DFT results

r2SCAN meta-GGA gives L10 VPt a unit cell volume of 28.07 Å³ and a number of atoms in the cell of 2.
r2SCAN meta-GGA gives Mn3Fe2Si3 (space group P63/mcm) a unit cell volume (Z = 2) of 194.9 Å³ and a volume per atom of 12.18 Å³.
SOGGA11 gives ScHfIr2 (space group Fm-3m, No. 225) a unit cell volume (16 atoms) of 279.1 Å³ and a volume per atom of 17.45 Å³.
r2SCAN meta-GGA gives SrCaSi2N4 (space group Pc, No. 7) a unit cell volume of 208.5 Å³ and a number of formula units Z of 2.
PET-MAD-S 1.6 (machine-learned potential) gives orthorhombic calcium titanate a unit cell volume (Z = 4) of 222.5 Å³.
r2SCAN meta-GGA gives fcc aluminum a unit cell volume (4 atoms) of 63.76 Å³.
vdW-DF3-opt2 gives ScZrN2 (space group C2/m) a unit cell volume of 92.94 Å³ and a number of atoms in the cell of 8.
DFT-LDA predicts that CsHgSbS3 (space group Cmc21) has a unit cell volume of 656.9 Å³ and a number of formula units Z of 4.